Calculations on orthorhombic Zr4Ni3Pd (Pmm2) with r2SCAN yield a states at the Fermi level per eV per atom of its element (Zr 4d) of 0.62, a states at the Fermi level per eV per atom of its element (Ni 3d) of 0.21 and a states at the Fermi level per eV per atom of its element (Pd 4d) of 0.092.